Computed values

[r²SCAN] Sc3Bi (I4/mmm): reflectance at a wavelength of 450 nm = 42 %, reflectance at a wavelength of 550 nm = 49 %, reflectance at a wavelength of 633 nm = 47 %, reflectance at a wavelength of 650 nm = 47 %
[r2SCAN with HSE06 band edges] La2SiO4Se (Pbcm), Zr dopant on a La site (ZrLa), 4d position, fractional coordinates 0.38, 0.54, 0.25, optimal growth conditions for forming this defect: formation energy with the Fermi level at midgap = 2.10 eV
[r2SCAN+rVV10] Hf5Te4 (110) [I4/m] on a SrTa2O6 (100) [Pnma] substrate: shortest interfacial contact distance = 2.10 Å, interface dipole potential = 0.45 eV
[r²SCAN] CuBSeS (Cc), 600 K: lattice thermal conductivity κL = 3.7 W/m·K, kL (no isotope scattering) = 3.8 W/m·K, lattice thermal conductivity including grain-boundary scattering (100 nm grains) = 2.3 W/m·K, lattice thermal diffusivity αL = 1.5 mm²/s, isochoric heat capacity per unit volume = 2.54 MJ/(m³ K), anharmonic linewidth/frequency (heat-capacity-weighted, %) = 3.6
[r²SCAN] TiFe2Rh (F-43m), (110) face, film 8.3 angstroms in thickness (remark: doubtful): net magnetization = 1.16 Bohr magnetons per atom
[r2SCAN+rVV10] Mo (110) coating on Pt2Si (101) (ThH2 structure) (remark: this method failed its lab check): separation work = 3.81 J/m^2, interfacial work of adhesion (bounded above by 2γ of the metal) = 3.81 J/m^2, angle of contact = 83 degrees
[r²SCAN] MgIr4B3 (Pmmm): incompressibility = 250 GPa
[r2SCAN with HSE06 band edges] BaHf(BO3)2 (R-3c), Hf-on-Ba antisite defect (HfBa): (2-/-) CTL above the VBM = 5.36 eV, (2-/-) CTL below the CBM = 1.23 eV, (3-/2-) CTL above the VBM = 6.05 eV, (3-/2-) CTL below the CBM = 0.55 eV, (4-/3-) CTL above the VBM = 6.28 eV
[r²SCAN] MgHf2Ti3N6 (C2/m): average QTAIM atomic volume of Mg = 4.5 Å³, average QTAIM atomic volume of Hf = 10.4 Å³, average QTAIM atomic volume of Ti = 8.0 Å³, average QTAIM atomic volume of N = 12.4 Å³
[r2SCAN+U] inverse spinel nickel cobaltite (Imma): average nickel spin moment with its induced spin polarisation included = 2 μB
[r²SCAN] Zr3Al (I4/mmm): plasma energy = 3.86 eV, square root of the mean-square Fermi velocity = 3.54 ×10⁵ m/s, ρ·λ = 12.8 ×10⁻¹⁶ Ω m², lowest free-carrier plasma energy = 2.79 eV, ħω_p (max) = 4.29 eV, ρλ product along the best axis = 10.3 ×10⁻¹⁶ Ω m²
[r²SCAN] CmPo2O5Br (I4/mmm): distance to the convex hull = 0.0 meV per atom, cohesive energy = 4.38 eV per atom, theoretical density = 9.28 g/cm3, total moment μ_tot = 0.00 μB per formula unit, formation energy E_f calculated with spin–orbit coupling (SOC) = -1.611 eV per atom
[PET-OMAD-S+D3(BJ) (machine-learned potential)] LaInOSe2 (Aem2): atomic volume = 21.7 Å³ per atom
[r2SCAN+rVV10] Hg2PaBr4 (C2/m): formation energy from the elements = -1.07 eV per atom
[r2SCAN+rVV10 shifted to the HSE06 gap] CaCdI4 (C2/m): static refractive index n(0) = 2.09, high-frequency relative permittivity = 4.37, n at 589 nm = 2.18, long-wavelength birefringence = 0.028, double refraction for 589 nm light = 0.033, Abbe no. = 17
[r²SCAN] NaAlMo2O8 (sodium aluminum molybdate) (C2/c), 300 K: median group velocity of heat-carrying phonons along the direction of lowest thermal conductivity = 1.4 km s⁻¹, median heat-carrier lifetime in the least thermally conductive direction = 3.0 ps